First-principles data

[DFT-r2SCAN] IrPTe in P21/c: electron effective mass along b = 0.56 m_e, me* (5° from [100]) = 0.68 m_e, electron effective mass me* at 5° from the (001) normal = 0.98 m_e
[r2SCAN+rVV10] CePu3Se8Tl4 in R-3m: ab-plane effective electron mass = 6.6 m_e
[DFT-r2SCAN] CsO8Pu2 in P1: me* (3° from [100]) = 36 m_e
[r2SCAN+U] BiF6Fe in R-3: c-axis electron effective mass = 35 m_e
[r2SCAN+rVV10] FTeTl2 in C2/m: electron effective mass along b = 0.50 m_e, electron effective mass me* at 32° from the (001) normal = 0.51 m_e, me* (13° from [10−1]) = 0.70 m_e
[r2SCAN+rVV10] C7H5NSSe in P21/c: electron effective mass along b = 1.1 m_e, me* along a = 6.0 m_e
[r2SCAN+rVV10] MgRaS2 in Pmmn: me* along a = 0.33 m_e, electron effective mass along b = 0.47 m_e, c-axis electron effective mass = 0.80 m_e
[DFT-r2SCAN] Gd6TeO12 in R-3: ab-plane effective electron mass = 0.81 m_e, c-axis electron effective mass = 1.2 m_e
[DFT-r2SCAN] Na3CePu2S6 in C2/m: electron effective mass along b = 8.1 m_e, me* along a = 13 m_e
[DFT-r2SCAN] Na3Ca2AmO6 in C2/m: me* (3° from [101]) = 4.2 m_e, electron effective mass along b = 6.0 m_e, me* (3° from [10−1]) = 8.0 m_e
[r2SCAN+U] Mg14NiO16Zn in P4/mmm: c-axis electron effective mass = 47 m_e
[r2SCAN+rVV10] CoSe3V in Ama2: c-axis electron effective mass = 2.0 m_e, me* along a = 2.1 m_e
[r2SCAN+U] BH2KMnO9P2 in P21/c: electron effective mass along b = 0.54 m_e, electron effective mass at 7° from the c axis = 0.56 m_e, electron effective mass m* along a direction tilted 7° from the reciprocal axis a* = 0.57 m_e
[DFT-r2SCAN] Cu2O3Si in Cmc21: me* along a = 0.54 m_e, electron effective mass along b = 0.75 m_e, c-axis electron effective mass = 1.4 m_e
[r2SCAN+rVV10] C16H13BrN2O3 in Cc: electron effective mass m* along a direction tilted 14° from the reciprocal axis a* = 1.8 m_e, electron effective mass along b = 3.4 m_e, electron effective mass at 14° from the c axis = 16 m_e
[DFT-r2SCAN] NaSr4Sb3O12 in P21/c: electron effective mass m* along a direction tilted 7° from the reciprocal axis a* = 0.46 m_e, electron effective mass along b = 0.51 m_e, electron effective mass at 7° from the c axis = 0.54 m_e
[r2SCAN+U] FrCoFeF6 in Imma: electron effective mass along b = 4.0 m_e, c-axis electron effective mass = 46 m_e
[r2SCAN+rVV10] KCmSiS4 in P21: me* (9° from [100]) = 9.2 m_e, electron effective mass me* at 9° from the (001) normal = 22 m_e
[r2SCAN+rVV10] Ba2Se3 in C2/m: me* (4° from [101]) = 0.14 m_e, me* (15° from [10−1]) = 1.2 m_e, electron effective mass along b = 5.8 m_e
[DFT-r2SCAN] Na2Li2TiS4 in I-42m: ab-plane effective electron mass = 1.9 m_e, c-axis electron effective mass = 19 m_e
[r2SCAN+rVV10] ordered CaTe0.5Se0.25S0.25 in P2/m: me* (9° from [10−1]) = 0.39 m_e, electron effective mass along b = 0.42 m_e, me* (9° from [101]) = 0.43 m_e
[r2SCAN+U+rVV10] Cl2I2MnNa2 in C2/m: electron effective mass along b = 1.1 m_e, me* (9° from [100]) = 13 m_e
[r2SCAN+rVV10] Cl10Cs4Pb3 in I4/mmm: ab-plane effective electron mass = 0.27 m_e, c-axis electron effective mass = 10 m_e
[r2SCAN+rVV10] LaRb3Sm2Te6 in C2/m: electron effective mass along b = 0.46 m_e, me* along a = 0.47 m_e, out-of-plane (⊥ ab) electron effective mass m* = 0.71 m_e
[r2SCAN+rVV10] C16H12CuN4O4 in C2/c: c-axis electron effective mass = 5.2 m_e
[r2SCAN+rVV10] IPbTeTl in R3m: ab-plane effective electron mass = 0.36 m_e, c-axis electron effective mass = 0.84 m_e
[r2SCAN+U] F6FeIRb2 in I4/mmm: ab-plane effective electron mass = 29 m_e, c-axis electron effective mass = 1.7 m_e
[r2SCAN+U] perovskite CrO3Sc: electron effective mass along b = 1.3 m_e, me* along a = 2.0 m_e, c-axis electron effective mass = 2.5 m_e
[DFT-r2SCAN] O7S3Si2Y4 in I41/amd: ab-plane effective electron mass = 2.0 m_e, c-axis electron effective mass = 1.1 m_e
[r2SCAN+rVV10] Co2S3V in P21/m: electron effective mass along b = 2.2 m_e, conduction-band effective mass along the [101] axis = 10 m_e
[DFT-r2SCAN] Cs2N6O18Th in P21/c: electron effective mass m* along a direction tilted 15° from the reciprocal axis a* = 17 m_e, electron effective mass along b = 22 m_e
[r2SCAN+rVV10] FKSe2Zr in P21/m: electron effective mass along b = 0.29 m_e, electron effective mass at 2° from the c axis = 9.5 m_e